DFT results

With r²SCAN+rVV10, harmonic, at constant volume, we obtain for RuSb₂Te [P2₁/c] (element: Sb) a lattice specific heat at 298 K in the harmonic approximation (r2SCAN) of 94.8 J/(mol K).

With r²SCAN+rVV10, harmonic, at constant volume, we obtain for OsSb₂Te [P2₁/c] (element: Sb) a lattice specific heat at 298 K in the harmonic approximation (r2SCAN) of 95.2 J/(mol K).

With r²SCAN, harmonic, at constant volume, we obtain for Ca₂ScAsO₆ [R3̄] a lattice specific heat at 298 K in the harmonic approximation (r2SCAN) of 190 J/(mol K).

With r²SCAN, harmonic, at constant volume, we obtain for Pd₂CuZn [Fm3̄m] (element: Cu) a lattice specific heat at 298 K in the harmonic approximation (r2SCAN) of 94.8 J/(mol K).

Calculations on Ba₃Hf₂O₇ [I4/mmm] with r²SCAN, harmonic, at constant volume yield a lattice specific heat at 298 K in the harmonic approximation (r2SCAN) of 254 J/(mol K).

With r²SCAN+rVV10, harmonic, at constant volume, we obtain for TlLuMg₃S₅ [P2/m] a lattice specific heat at 298 K in the harmonic approximation (r2SCAN) of 229 J/(mol K).

With r²SCAN, harmonic, at constant volume, we obtain for LaAu₂Si₂ [I4/mmm] (element: Au) a lattice specific heat at 298 K in the harmonic approximation (r2SCAN) of 117.0 J/(mol K).

With r²SCAN+rVV10, harmonic, at constant volume, we obtain for TlBiTe2 [R-3m] (element: Tl) a lattice specific heat at 298 K in the harmonic approximation (r2SCAN) of 98.8 J/(mol K).